Calculated properties

We ran LDA on cubic VFe₃N (No. 221) (remark: doubtful; another spin order may be lower) and found that its net moment is 0.92 μB/formula unit.
When chrysoberyl (beryllium aluminum oxide) is calculated with r2SCAN, the net moment is 0.00 μB/formula unit.
We ran r²SCAN+rVV10 on PuSeBr (Pmmn) and found that its net moment is 0.00 μB/formula unit.
We ran r²SCAN+rVV10 on hexagonal K₂Mg(CO₃)₂ (potassium magnesium carbonate) (No. 186) and found that its net moment is 0.00 μB/formula unit.
We ran HISS on cubic ZrFe₄Pd (No. 216) and found that its net moment is 10.21 μB/formula unit.
When fluorite-type cobalt dihydride is calculated with r2SCAN, the net moment is 0.00 μB/formula unit.
When gamma-HMnO2 (P21/c) is calculated with PBEsol (remark: not the ground state), the net moment is 3.96 μB/formula unit.
We ran r2SCAN on rhombohedral Li₄PaU₃S₈ (No. 166) and found that its net moment is 0.00 μB/formula unit.
When cubic RuFeCoGa (No. 216) is calculated with r²SCAN+rVV10, the net moment is 4.77 μB/formula unit.
When tetragonal MnCl₂ (manganese dichloride) (No. 125) is calculated with r2SCAN, the net moment is 0.00 μB/formula unit.
When L21 MnPd₂Sn is calculated with PBEsol, the net moment is 4.11 μB/formula unit.
When tetragonal Zr₄NiP (No. 97) is calculated with r2SCAN, the net moment is 0.00 μB/formula unit.